Simulation summary

Formula & Space group & Method & Remark & Formation energy [eV per atom] & lab value \\
\hline
ZrTiO4 & P2/c & PW91 & doubtful: it includes the strain energy of another functional's geometry & -3.28 & ZrTiO4 (Pbcn): formation enthalpy -2024.1 kJ/mol (298 K) \\
ZrTe5 & Cmcm & r²SCAN & doubtful: it includes the strain energy of another functional's geometry & -0.58 & - \\
NbMoCN & P3m1 & revPBE & - & -0.37 & - \\
LiCaMg3Ge3 & Pmm2 & r²SCAN & - & -0.44 & - \\